DFT results

- Ca1 Li1 O1 [P4/nmm, no. 129]: r2SCAN net moment 0.00 μB/formula unit
- Sc2Ge2SeS4 [P-3m1]: r2SCAN magnetic moment 0.00 μB/formula unit